Computed values

1. monolayer MoTe2 on TaS2: r2SCAN+rVV10 unrelaxed work of adhesion 0.350 J/m^2, monolayer–substrate separation 3.46 Å, WF of the contact 6.09 eV, vacuum level (VL) shift due to the added sheet -0.982 eV